Computed values

When L21 Co2VSi is calculated with DFT-r2SCAN, the cell volume V (Z = 4) is 178.6 Å³.
When reidite (zirconium orthosilicate) (space group I41/a) is calculated with DFT-r2SCAN, the cell volume V is 236.4 Å³ and the number of atoms in the cell is 24.